Ti<sub>6</sub>ZnTe<sub>2</sub> (P-62m, #189) by r2SCAN → energy above the convex hull 33 meV atom⁻¹, E<sub>coh</sub> per atom 4.21 eV atom⁻¹, Fermi-level density of states 0.46 per eV per atom, unrenormalized Sommerfeld coefficient γ<sub>0</sub> 9.81 mJ/(mol K²), theoretical density 6.26 g/cm3, heat of formation with spin-orbit effects included -0.416 eV atom⁻¹
CoSn<sub>4</sub> (Ccce, #68) by PBEsol+DMFT → γ<sub>el</sub> 5.525 mJ/(mol K²)
LaY9In2 (P4/mmm) by r2SCAN → energy above the convex hull 70 meV atom⁻¹, E<sub>coh</sub> per atom 4.00 eV atom⁻¹, Fermi-level density of states 0.78 per eV per atom, unrenormalized Sommerfeld coefficient γ<sub>0</sub> 22.2 mJ/(mol K²), theoretical density 5.24 g/cm3
CaYPd<sub>5</sub>Si<sub>2</sub> (P4/mmm, #123) by r2SCAN → energy above the convex hull 43 meV atom⁻¹, E<sub>coh</sub> per atom 4.86 eV atom⁻¹, Fermi-level density of states 0.48 per eV per atom, unrenormalized Sommerfeld coefficient γ<sub>0</sub> 10.26 mJ/(mol K²), theoretical density 7.75 g/cm3